First-principles data

r²SCAN with spin–orbit coupling run on Ba2CaSnSe4 (P2/m) finished: undoped conductivity over relaxation time (best conducting, 900 K) = 0.00025 ×10¹⁸ per Ω m s, undoped conductivity over relaxation time (second, 900 K) = 0.00024 ×10¹⁸ per Ω m s, undoped conductivity over relaxation time (third, 900 K) = 0.00019 ×10¹⁸ per Ω m s
HSE06 with spin–orbit coupling run on CoSb2-type P₂Rh finished: undoped conductivity over relaxation time (best conducting, 600 K) = 0.0079 ×10¹⁸ per Ω m s, undoped conductivity over relaxation time (best conducting, 900 K) = 0.21 ×10¹⁸ per Ω m s, undoped conductivity over relaxation time (second, 600 K) = 0.0060 ×10¹⁸ per Ω m s, undoped conductivity over relaxation time (second, 900 K) = 0.15 ×10¹⁸ per Ω m s, undoped conductivity over relaxation time (third, 600 K) = 0.0047 ×10¹⁸ per Ω m s, undoped conductivity over relaxation time (third, 900 K) = 0.14 ×10¹⁸ per Ω m s
r²SCAN with spin–orbit coupling run on S₃Ti (Cmcm) (remark: The undoped crystal's own electrons and holes change the coefficient by 10 μV/K or more up to 10¹⁹ per cm³ at 600 K and up to 10¹⁹ at 900 K, and the second set's often at heavier doping and lower temperature too. Those values hang on the gap, and on giving electrons and holes the same relaxation time. r2SCAN usually makes a gap too narrow. HSE06 gives these bands a gap of 1.00 eV) finished: undoped conductivity over relaxation time (300 K) = 0.00063 ×10¹⁸ per Ω m s, undoped conductivity over relaxation time (600 K) = 0.093 ×10¹⁸ per Ω m s, undoped conductivity over relaxation time (900 K) = 0.63 ×10¹⁸ per Ω m s
HSE06 with spin–orbit coupling run on B20 GeRu (P2₁3) finished: undoped conductivity over relaxation time (300 K) = 0.00046 ×10¹⁸ per Ω m s, undoped conductivity over relaxation time (600 K) = 0.18 ×10¹⁸ per Ω m s, undoped conductivity over relaxation time (900 K) = 1.5 ×10¹⁸ per Ω m s
HSE06 with spin–orbit coupling run on Ag₄Sb₂Sr (R3̄m) finished: undoped conductivity over relaxation time (a, 300 K) = 78 ×10¹⁸ per Ω m s, undoped conductivity over relaxation time (a, 600 K) = 80 ×10¹⁸ per Ω m s, undoped conductivity over relaxation time (a, 900 K) = 84 ×10¹⁸ per Ω m s, undoped conductivity over relaxation time (c, 300 K) = 73 ×10¹⁸ per Ω m s, undoped conductivity over relaxation time (c, 600 K) = 74 ×10¹⁸ per Ω m s, undoped conductivity over relaxation time (c, 900 K) = 76 ×10¹⁸ per Ω m s
r²SCAN with spin–orbit coupling run on Mg₃O₁₁Ta₆ (P3̄m1) (remark: The undoped crystal's own electrons and holes change the coefficient by 10 μV/K or more up to 10¹⁹ per cm³ at 600 K and up to 10²⁰ at 900 K, and the second set's often at heavier doping and lower temperature too. Those values, of which some even have their sign reversed, hang on the gap, and on giving electrons and holes the same relaxation time. r2SCAN usually makes a gap too narrow. HSE06 gives these bands a gap of 1.17 eV) finished: undoped conductivity over relaxation time (a, 300 K) = 0.00017 ×10¹⁸ per Ω m s, undoped conductivity over relaxation time (a, 600 K) = 0.064 ×10¹⁸ per Ω m s, undoped conductivity over relaxation time (a, 900 K) = 0.56 ×10¹⁸ per Ω m s, undoped conductivity over relaxation time (c, 300 K) = 0.00015 ×10¹⁸ per Ω m s, undoped conductivity over relaxation time (c, 600 K) = 0.052 ×10¹⁸ per Ω m s, undoped conductivity over relaxation time (c, 900 K) = 0.40 ×10¹⁸ per Ω m s
HSE06 with spin–orbit coupling run on WMoS4 (P-3m1) finished: undoped conductivity over relaxation time (a, 900 K) = 0.0029 ×10¹⁸ per Ω m s
HSE06 with spin–orbit coupling run on La₃O₆Sn (Cmc2₁) finished: undoped conductivity over relaxation time (b, 300 K) = 2.2 ×10¹⁸ per Ω m s
r²SCAN with spin–orbit coupling run on CsCu2Sc3Te6 (C2/m) (remark: The undoped crystal's own electrons and holes change the coefficient by 10 μV/K or more up to 10¹⁹ per cm³ at 300 K, up to 10¹⁹ at 600 K and up to 10²⁰ at 900 K, and the second set's often at heavier doping and lower temperature too. Those values hang on the gap, and on giving electrons and holes the same relaxation time. r2SCAN usually makes a gap too narrow. HSE06 gives these bands a gap of 0.47 eV) finished: undoped conductivity over relaxation time (third, 300 K) = 0.12 ×10¹⁸ per Ω m s, undoped conductivity over relaxation time (third, 600 K) = 0.68 ×10¹⁸ per Ω m s, undoped conductivity over relaxation time (third, 900 K) = 1.6 ×10¹⁸ per Ω m s
HSE06 with spin–orbit coupling run on O₇SnSrTa₂ (I4̄m2) finished: undoped conductivity over relaxation time (a, 900 K) = 0.0037 ×10¹⁸ per Ω m s
r²SCAN with spin–orbit coupling run on C₂LaRh (P4₁) (remark: The undoped crystal's own electrons and holes change the coefficient by 10 μV/K or more up to 10²⁰ per cm³ at 300 K, up to 10²⁰ at 600 K and up to 10²¹ at 900 K, and the second set's often at heavier doping and lower temperature too. Those values hang on the gap, and on giving electrons and holes the same relaxation time. r2SCAN can close a real gap. HSE06 gives these bands a gap of 0.19 eV) finished: undoped conductivity over relaxation time (300 K) = 3.5 ×10¹⁸ per Ω m s, undoped conductivity over relaxation time (600 K) = 9.2 ×10¹⁸ per Ω m s, undoped conductivity over relaxation time (900 K) = 16 ×10¹⁸ per Ω m s
r²SCAN with spin–orbit coupling run on AuCsSe₃ (C2/c) (remark: The undoped crystal's own electrons and holes change the coefficient by 10 μV/K or more up to 10¹⁸ per cm³ at 900 K, and the second set's often at heavier doping and lower temperature too. Those values hang on the gap, and on giving electrons and holes the same relaxation time. r2SCAN usually makes a gap too narrow. HSE06 gives these bands a gap of 1.71 eV) finished: undoped conductivity over relaxation time (600 K) = 2.8e-05 ×10¹⁸ per Ω m s, undoped conductivity over relaxation time (900 K) = 0.0030 ×10¹⁸ per Ω m s
r²SCAN with spin–orbit coupling run on AsLaP₄ (P2₁/m) (remark: The undoped crystal's own electrons and holes change the coefficient by 10 μV/K or more up to 10¹⁸ per cm³ at 300 K, up to 10¹⁹ at 600 K and up to 10²⁰ at 900 K, and the second set's often at heavier doping and lower temperature too. Those values, of which some even have their sign reversed, hang on the gap, and on giving electrons and holes the same relaxation time. r2SCAN usually makes a gap too narrow. HSE06 gives these bands a gap of 0.63 eV) finished: undoped conductivity over relaxation time (300 K) = 0.010 ×10¹⁸ per Ω m s, undoped conductivity over relaxation time (600 K) = 0.42 ×10¹⁸ per Ω m s, undoped conductivity over relaxation time (900 K) = 1.8 ×10¹⁸ per Ω m s
HSE06 with spin–orbit coupling run on AlSiTe₃ (P3̄1m) finished: undoped conductivity over relaxation time (a, 900 K) = 0.0015 ×10¹⁸ per Ω m s, undoped conductivity over relaxation time (c, 900 K) = 0.00072 ×10¹⁸ per Ω m s
HSE06 with spin–orbit coupling run on BaMg₄Si₃ (P4/mmm) finished: undoped conductivity over relaxation time (300 K) = 27 ×10¹⁸ per Ω m s, undoped conductivity over relaxation time (600 K) = 31 ×10¹⁸ per Ω m s, undoped conductivity over relaxation time (900 K) = 37 ×10¹⁸ per Ω m s
r²SCAN with spin–orbit coupling run on InAl4Sb5 (Imm2) finished: undoped conductivity over relaxation time (600 K) = 8.8e-05 ×10¹⁸ per Ω m s, undoped conductivity over relaxation time (900 K) = 0.0079 ×10¹⁸ per Ω m s
r²SCAN with spin–orbit coupling run on InS (P-6m2) finished: undoped conductivity over relaxation time (a, 900 K) = 0.0016 ×10¹⁸ per Ω m s, undoped conductivity over relaxation time (c, 900 K) = 0.0032 ×10¹⁸ per Ω m s
HSE06 with spin–orbit coupling run on HfS₃Sn (Pnma) finished: undoped conductivity over relaxation time (900 K) = 0.00031 ×10¹⁸ per Ω m s
r²SCAN with spin–orbit coupling run on NbO2 (C2/m) (remark: The undoped crystal's own electrons and holes change the coefficient by 10 μV/K or more up to 10²¹ per cm³ at 300 K, up to 10²¹ at 600 K and up to 10²¹ at 900 K, and the second set's often at heavier doping and lower temperature too. Those values, of which some even have their sign reversed, hang on the overlap, and on giving electrons and holes the same relaxation time. r2SCAN can close a real gap. HSE06 gives these bands a gap of 0.33 eV) finished: undoped conductivity over relaxation time (300 K) = 4.5 ×10¹⁸ per Ω m s, undoped conductivity over relaxation time (600 K) = 9.2 ×10¹⁸ per Ω m s, undoped conductivity over relaxation time (900 K) = 13 ×10¹⁸ per Ω m s
r²SCAN with spin–orbit coupling run on GaSiTe (R-3m) (remark: The undoped crystal's own electrons and holes change the coefficient by 10 μV/K or more up to 10¹⁸ per cm³ at 900 K, and the second set's often at heavier doping and lower temperature too. Those values hang on the gap, and on giving electrons and holes the same relaxation time. r2SCAN usually makes a gap too narrow. HSE06 gives these bands a gap of 1.08 eV) finished: undoped conductivity over relaxation time (600 K) = 0.0048 ×10¹⁸ per Ω m s, undoped conductivity over relaxation time (900 K) = 0.095 ×10¹⁸ per Ω m s
r²SCAN with spin–orbit coupling run on InAl2As3 (Cc) finished: undoped conductivity over relaxation time (best conducting, 900 K) = 0.00025 ×10¹⁸ per Ω m s, undoped conductivity over relaxation time (second, 900 K) = 0.00023 ×10¹⁸ per Ω m s, undoped conductivity over relaxation time (third, 900 K) = 0.00021 ×10¹⁸ per Ω m s
r²SCAN with spin–orbit coupling run on AsBaGaO (P6₃mc) finished: undoped conductivity over relaxation time (a, 600 K) = 4.9e-05 ×10¹⁸ per Ω m s, undoped conductivity over relaxation time (a, 900 K) = 0.0056 ×10¹⁸ per Ω m s, undoped conductivity over relaxation time (c, 600 K) = 1.1e-06 ×10¹⁸ per Ω m s, undoped conductivity over relaxation time (c, 900 K) = 9.9e-05 ×10¹⁸ per Ω m s
r²SCAN with spin–orbit coupling run on BaAg2SnS4 (I222) (remark: The undoped crystal's own electrons and holes change the coefficient by 10 μV/K or more up to 10¹⁸ per cm³ at 900 K, and the second set's often at heavier doping and lower temperature too. Those values hang on the gap, and on giving electrons and holes the same relaxation time. r2SCAN usually makes a gap too narrow. HSE06 gives these bands a gap of 1.38 eV) finished: undoped conductivity over relaxation time (a, 600 K) = 0.0013 ×10¹⁸ per Ω m s, undoped conductivity over relaxation time (a, 900 K) = 0.032 ×10¹⁸ per Ω m s, undoped conductivity over relaxation time (b, 600 K) = 0.0011 ×10¹⁸ per Ω m s, undoped conductivity over relaxation time (b, 900 K) = 0.027 ×10¹⁸ per Ω m s, undoped conductivity over relaxation time (c, 600 K) = 0.00065 ×10¹⁸ per Ω m s, undoped conductivity over relaxation time (c, 900 K) = 0.016 ×10¹⁸ per Ω m s
HSE06 with spin–orbit coupling run on ordered BaTe₀.₅Se₂.₅ (Cm) finished: undoped conductivity over relaxation time (best conducting, 600 K) = 0.00082 ×10¹⁸ per Ω m s, undoped conductivity over relaxation time (best conducting, 900 K) = 0.038 ×10¹⁸ per Ω m s, undoped conductivity over relaxation time (second, 600 K) = 0.00057 ×10¹⁸ per Ω m s, undoped conductivity over relaxation time (second, 900 K) = 0.031 ×10¹⁸ per Ω m s, undoped conductivity over relaxation time (third, 600 K) = 4.8e-05 ×10¹⁸ per Ω m s, undoped conductivity over relaxation time (third, 900 K) = 0.0026 ×10¹⁸ per Ω m s
r²SCAN with spin–orbit coupling run on GaInO₄Zn (Cmcm) finished: undoped conductivity over relaxation time (a, 900 K) = 0.00066 ×10¹⁸ per Ω m s, undoped conductivity over relaxation time (b, 900 K) = 0.00054 ×10¹⁸ per Ω m s, undoped conductivity over relaxation time (c, 900 K) = 0.00054 ×10¹⁸ per Ω m s
r²SCAN with spin–orbit coupling run on La2Ru3Ge5 (Ibam) (remark: The undoped crystal's own electrons and holes change the coefficient by 10 μV/K or more up to 10²¹ per cm³ at 300 K, up to 10²¹ at 600 K and up to 10²¹ at 900 K, and the second set's often at heavier doping and lower temperature too. Those values hang on the overlap, and on giving electrons and holes the same relaxation time. HSE06 gives these bands no gap) finished: undoped conductivity over relaxation time (300 K) = 41 ×10¹⁸ per Ω m s, undoped conductivity over relaxation time (600 K) = 48 ×10¹⁸ per Ω m s, undoped conductivity over relaxation time (900 K) = 53 ×10¹⁸ per Ω m s
HSE06 with spin–orbit coupling run on BaP₃ (C2/m) finished: undoped conductivity over relaxation time (best conducting, 600 K) = 0.00021 ×10¹⁸ per Ω m s, undoped conductivity over relaxation time (best conducting, 900 K) = 0.016 ×10¹⁸ per Ω m s, undoped conductivity over relaxation time (second, 600 K) = 9.3e-05 ×10¹⁸ per Ω m s, undoped conductivity over relaxation time (second, 900 K) = 0.0076 ×10¹⁸ per Ω m s, undoped conductivity over relaxation time (third, 600 K) = 4.9e-05 ×10¹⁸ per Ω m s, undoped conductivity over relaxation time (third, 900 K) = 0.0041 ×10¹⁸ per Ω m s
r²SCAN with spin–orbit coupling run on CdGeSr (Pnma) (remark: The undoped crystal's own electrons and holes change the coefficient by 10 μV/K or more up to 10²⁰ per cm³ at 300 K, up to 10²⁰ at 600 K and up to 10²¹ at 900 K, and the second set's often at heavier doping and lower temperature too. Those values, of which some even have their sign reversed, hang on the overlap, and on giving electrons and holes the same relaxation time. r2SCAN can close a real gap. HSE06 gives these bands no gap) finished: undoped conductivity over relaxation time (a, 300 K) = 13 ×10¹⁸ per Ω m s, undoped conductivity over relaxation time (a, 600 K) = 15 ×10¹⁸ per Ω m s, undoped conductivity over relaxation time (a, 900 K) = 18 ×10¹⁸ per Ω m s, undoped conductivity over relaxation time (b, 300 K) = 21 ×10¹⁸ per Ω m s, undoped conductivity over relaxation time (b, 600 K) = 26 ×10¹⁸ per Ω m s, undoped conductivity over relaxation time (b, 900 K) = 33 ×10¹⁸ per Ω m s
r²SCAN with spin–orbit coupling run on orthorhombic PdSe₂ (remark: The undoped crystal's own electrons and holes change the coefficient by 10 μV/K or more up to 10²⁰ per cm³ at 300 K, up to 10²⁰ at 600 K and up to 10²⁰ at 900 K, and the second set's often at heavier doping and lower temperature too. Those values, of which some even have their sign reversed, hang on the overlap, and on giving electrons and holes the same relaxation time. r2SCAN can close a real gap. HSE06 gives these bands a gap of 0.57 eV) finished: undoped conductivity over relaxation time (a, 300 K) = 2.1 ×10¹⁸ per Ω m s, undoped conductivity over relaxation time (a, 600 K) = 5.1 ×10¹⁸ per Ω m s, undoped conductivity over relaxation time (a, 900 K) = 8.2 ×10¹⁸ per Ω m s, undoped conductivity over relaxation time (b, 300 K) = 2.8 ×10¹⁸ per Ω m s, undoped conductivity over relaxation time (b, 600 K) = 6.8 ×10¹⁸ per Ω m s, undoped conductivity over relaxation time (b, 900 K) = 11 ×10¹⁸ per Ω m s
r²SCAN with spin–orbit coupling run on BaO₈P₂Pd (C2/m) (remark: The undoped crystal's own electrons and holes change the coefficient by 10 μV/K or more up to 10¹⁸ per cm³ at 900 K, and the second set's often at heavier doping and lower temperature too. Those values hang on the gap, and on giving electrons and holes the same relaxation time. r2SCAN usually makes a gap too narrow. HSE06 gives these bands a gap of 2.62 eV) finished: undoped conductivity over relaxation time (best conducting, 600 K) = 0.00012 ×10¹⁸ per Ω m s, undoped conductivity over relaxation time (best conducting, 900 K) = 0.012 ×10¹⁸ per Ω m s, undoped conductivity over relaxation time (second, 600 K) = 3e-05 ×10¹⁸ per Ω m s, undoped conductivity over relaxation time (second, 900 K) = 0.0029 ×10¹⁸ per Ω m s, undoped conductivity over relaxation time (third, 600 K) = 5.6e-06 ×10¹⁸ per Ω m s, undoped conductivity over relaxation time (third, 900 K) = 0.00044 ×10¹⁸ per Ω m s
r²SCAN with spin–orbit coupling run on Se₄SnY₂ (C2/m) (remark: The undoped crystal's own electrons and holes change the coefficient by 10 μV/K or more up to 10¹⁸ per cm³ at 900 K, and the second set's often at heavier doping and lower temperature too. Those values hang on the gap, and on giving electrons and holes the same relaxation time. r2SCAN usually makes a gap too narrow. HSE06 gives these bands a gap of 1.20 eV) finished: undoped conductivity over relaxation time (best conducting, 600 K) = 0.0013 ×10¹⁸ per Ω m s, undoped conductivity over relaxation time (best conducting, 900 K) = 0.046 ×10¹⁸ per Ω m s, undoped conductivity over relaxation time (second, 600 K) = 0.00091 ×10¹⁸ per Ω m s, undoped conductivity over relaxation time (second, 900 K) = 0.033 ×10¹⁸ per Ω m s, undoped conductivity over relaxation time (third, 600 K) = 0.00071 ×10¹⁸ per Ω m s, undoped conductivity over relaxation time (third, 900 K) = 0.024 ×10¹⁸ per Ω m s
HSE06 with spin–orbit coupling run on O₆Rh₂Te (P4₂/mnm) finished: undoped conductivity over relaxation time (a, 900 K) = 0.0034 ×10¹⁸ per Ω m s, undoped conductivity over relaxation time (c, 900 K) = 0.00029 ×10¹⁸ per Ω m s